{"compound": "Li2PtIn8", "space_group": "No. 123", "method": "the RPA on formation and cohesion (on r2SCAN's orbitals)", "remark": "from fcc In", "energy of formation from the elements within the RPA [eV/atom]": -0.242}